Computed values

## Ni5O8 (space group #166)
r²SCAN results
net moment per formula unit: 4.00 μB

## ScYNa2Te4 (space group #164)
r2SCAN+rVV10 results
net moment per formula unit: 0.00 μB

## Nb3TiLaPb3O14 (space group #1)
r²SCAN results
net moment per formula unit: 0.00 μB

## AuSbTe (space group #164)
r2SCAN+rVV10 results
net moment per formula unit: 0.00 μB

## RbPoF5 (space group #107)
r²SCAN results
net moment per formula unit: 0.00 μB

## InPtTi (space group #189)
r²SCAN results
net moment per formula unit: 0.46 μB

## RuCo3SiGe (space group #6)
revPBE results
remark: another spin order may be lower
net moment per formula unit: 1.05 μB

## TiIn2Br6 (space group #225)
r2SCAN+rVV10 results
net moment per formula unit: 0.00 μB

## iridium(IV) sulfide (space group #164)
optB86b-vdW results
net moment per formula unit: 0.00 μB

## Re4STe7 (space group #156)
LDA (VWN) results
remark: doubtful
net moment per formula unit: 0.00 μB

## BaMgVO4 (space group I4mm)
GGA-PBEsol results
remark: another spin order may be lower
net moment per formula unit: 0.8 μB

## MnAl3Zn2S8 (space group #166)
GGA-PBEsol results
net moment per formula unit: 2.15 μB